DFT results

compound  space group  theory  remark  result
ThGeTe  I4/mmm  HSE06 with spin–orbit coupling  -  undoped Seebeck coefficient (a, 600 K) -16 μV/K; undoped Seebeck coefficient (a, 900 K) -11 μV/K; undoped Seebeck coefficient (c, 300 K) 24 μV/K; undoped Seebeck coefficient (c, 600 K) 44 μV/K; undoped Seebeck coefficient (c, 900 K) 61 μV/K
Ag2CdO4  I41/amd, no. 141  r2SCAN with spin–orbit coupling  The undoped crystal's own electrons and holes change the coefficient by 10 μV/K or more up to 10¹⁸ per cm³ at 600 K and up to 10²⁰ at 900 K, and the second set's often at heavier doping and lower temperature too. Those values, of which some even have their sign reversed, hang on the gap, and on giving electrons and holes the same relaxation time. r2SCAN usually makes a gap too narrow. HSE06 gives these bands a gap of 1.99 eV  undoped Seebeck coefficient (600 K) -264 μV/K; undoped Seebeck coefficient (900 K) -204 μV/K
Sb2Se3  Fdd2, no. 43  r2SCAN with spin–orbit coupling  The undoped crystal's own electrons and holes change the coefficient by 10 μV/K or more up to 10¹⁸ per cm³ at 300 K, up to 10¹⁹ at 600 K and up to 10²⁰ at 900 K, and the second set's often at heavier doping and lower temperature too. Those values, of which some even have their sign reversed, hang on the gap, and on giving electrons and holes the same relaxation time. r2SCAN usually makes a gap too narrow. HSE06 gives these bands a gap of 0.39 eV  undoped Seebeck coefficient (c, 300 K) 39 μV/K; undoped Seebeck coefficient (c, 600 K) 89 μV/K; undoped Seebeck coefficient (c, 900 K) 91 μV/K
CaAg2SiTe4  I-42m, no. 121  r2SCAN with spin–orbit coupling  -  undoped Seebeck coefficient (a, 900 K) 221 μV/K; undoped Seebeck coefficient (c, 900 K) 260 μV/K
TmCuSn  P63/mmc, no. 194  r2SCAN with spin–orbit coupling  The undoped crystal's own electrons and holes change the coefficient by 10 μV/K or more up to 10²¹ per cm³ at 300 K, up to 10²¹ at 600 K and up to 10²¹ at 900 K, and the second set's often at heavier doping and lower temperature too. Those values, of which some even have their sign reversed, hang on the overlap, and on giving electrons and holes the same relaxation time. r2SCAN can close a real gap. In the DFT code and without spin-orbit coupling, HSE06 gives these bands no gap  undoped Seebeck coefficient (a, 300 K) -4 μV/K; undoped Seebeck coefficient (a, 600 K) -8 μV/K; undoped Seebeck coefficient (a, 900 K) -11 μV/K; undoped Seebeck coefficient (c, 300 K) 7 μV/K; undoped Seebeck coefficient (c, 600 K) 16 μV/K; undoped Seebeck coefficient (c, 900 K) 23 μV/K
HgZn2Se3  Cc, no. 9  r2SCAN with spin–orbit coupling  The undoped crystal's own electrons and holes change the coefficient by 10 μV/K or more up to 10¹⁸ per cm³ at 900 K, and the second set's often at heavier doping and lower temperature too. Those values hang on the gap, and on giving electrons and holes the same relaxation time. r2SCAN usually makes a gap too narrow. HSE06 gives these bands a gap of 1.32 eV  undoped Seebeck coefficient (600 K) -517 μV/K; undoped Seebeck coefficient (900 K) -338 μV/K
AgTaS3  Cmcm, no. 63  HSE06 with spin–orbit coupling  -  undoped Seebeck coefficient (c, 300 K) 279 μV/K; undoped Seebeck coefficient (c, 600 K) 182 μV/K; undoped Seebeck coefficient (c, 900 K) 152 μV/K
tetradymite (Bi2Te2S)  -  r2SCAN with spin–orbit coupling  The undoped crystal's own electrons and holes change the coefficient by 10 μV/K or more up to 10¹⁸ per cm³ at 300 K, up to 10¹⁹ at 600 K and up to 10²⁰ at 900 K, and the second set's often at heavier doping and lower temperature too. Those values, of which some even have their sign reversed, hang on the gap, and on giving electrons and holes the same relaxation time. r2SCAN usually makes a gap too narrow. HSE06 gives these bands a gap of 0.18 eV  undoped Seebeck coefficient (300 K) -148 μV/K